First-principles data

[r²SCAN] Hf3GeP2 in #71: L* = 71, colour parameter a* = -1, b* value = -4, C* = 4
[r²SCAN] Hf2Ag intermetallic in #139: principal component of the electric field gradient at the hafnium site = 3.59 ×10²¹ V/m², EFG asymmetry (Hf) = 0.00, magnitude of e²qQ/h at the Hf site = 292 MHz, highest pure quadrupole resonance frequency of hafnium = 62.7 MHz, principal component of the electric field gradient at the silver site = -6.78 ×10²¹ V/m², EFG asymmetry (Ag) = 0.00
[r²SCAN+U] NiTi2O5 in Cmcm: compliance coefficient S11 (0 K) = 4.18 1/TPa, compliance coefficient S22 (0 K) = 5.01 1/TPa, compliance coefficient S33 (0 K) = 4.44 1/TPa, compliance coefficient S12 (0 K) = -1.91 1/TPa, compliance coefficient S13 (0 K) = -1.01 1/TPa, compliance coefficient S23 (0 K) = -1.10 1/TPa
[HSE] C6H4CsNO3 in #14, C vacancy defect, Wyckoff position 4e at (0.49, 0.0, 0.66): (+1/0) level relative to the valence band maximum = 0.99 eV, (+1/0) level's depth below the conduction band minimum = 2.79 eV
[r²SCAN] yttrium indium vanadium oxide (YInV2O8) in #119 (remark: signs depend on the cell's orientation): electronic EO coefficient r13^el = 0.03 pm/V, electronic EO coefficient r51^el = 0.03 pm/V
[r²SCAN+rVV10] cubic Cu3Au (100)/Pu2C3-type Y2C3 (100): ideal work of separation (W_sep) = 2.47 J/m2, shortest nearest-neighbour distance across the interface = 1.97 angstrom, contact potential difference Φ(Cu3Au) − Φ(Y2C3) = 1.65 eV
[HSE] AgC6F5 in Cmcm, (310) surface, ending in F (out of C2F2) over F (out of C2F2), C, CF (out of C2F), F, C (out of C2F), F, C2F (out of C2F2), C, 2 Ag, C, C2F (out of C2F2) and C, from the bulk band edges: surface ionization potential = 7.17 eV
[r²SCAN+rVV10] scandium indium telluride (ScInTe2) in #166, (10-14) face: work function Φ = 3.57 eV
[r²SCAN] lanthanum palladium aluminum germanide (La2PdAl4Ge2) in #139 (remark: metallic, and in good metals electrons carry most of the heat): Wiedemann–Franz estimate of κe at T = 300 K = 16 W/(m K), bulk/shear modulus ratio = 1.51, longitudinal sound velocity = 5.28 km s⁻¹, transverse elastic wave velocity vt = 3.13 km s⁻¹, Debye-averaged speed of sound = 3.47 km s⁻¹, θD = 374 K, minimum lattice contribution to the thermal conductivity = 0.84 W/(m K)
[r²SCAN] titanium niobium arsenide (Ti2NbAs2) in #127: principal component of the electric field gradient at the titanium site = 2.88 ×10²¹ V/m², EFG asymmetry (Ti) = 0.42, magnitude of e²qQ/h at the Ti site = 17.2 MHz, highest pure quadrupole resonance frequency of titanium = 3.63 MHz, principal component of the electric field gradient at the niobium site = -4.59 ×10²¹ V/m², EFG asymmetry (Nb) = 0.00
[r²SCAN+rVV10 with HSE06 band edges] molybdenum sulfide selenide in #164, Se-site F, growth conditions most conducive to defect formation: formation energy at the VBM for charge state +1 = 0.89 eV, formation energy at the VBM for charge state 0 = 1.35 eV, formation energy at the VBM for charge state -1 = 2.58 eV
[r²SCAN] Sc4Au3Sn in R-3m: tin 5p occupation number per atom = 3.5, mean energy of the filled tin 5p states measured from the Fermi level = -2.58 eV